First-principles data

Q: What does DFT (PBEsol) give for LiScSnPbO6 (space group R3, no. 146)?
A: The unit-cell volume (hexagonal axes, Z = 3) is 361.8 Å³ and the volume per atom is 12.06 Å³.

Task: estimate the DFT (r2SCAN) result for SrZnPd2Ga (space group I-4m2).
Answer: unit-cell volume (10 atoms) 200.8 Å³

Q: What does DFT (PBE) give for MgPb2SSe2 (space group P-3m1)?
A: The unit-cell volume is 155.9 Å³ and the number of formula units Z is 1.

Q: What does r²SCAN+rVV10 give for C4H4Br2O4 (space group P21/c, no. 14)?
A: The unit-cell volume (56 atoms) is 700.0 Å³.

Q: What does r²SCAN+D3(BJ) give for RbK2AgO2 (space group I4/mmm, no. 139)?
A: The unit-cell volume is 270.5 Å³ and the number of formula units Z is 2.

Q: What does DFT (PBEsol) give for CaSnP2O8 (space group C2/m)?
A: The unit-cell volume is 303.6 Å³ and the number of atoms in the cell is 24.

Task: estimate the r²SCAN+rVV10 result for NaTi5O4 (space group P63/mmc, no. 194).
Answer: unit-cell volume 227.2 Å³ and number of formula units Z 2

Task: estimate the DFT (PBEsol) result for Sc5RuPd4 (space group P4/mmm, no. 123).
Answer: unit-cell volume (Z = 1) 170.8 Å³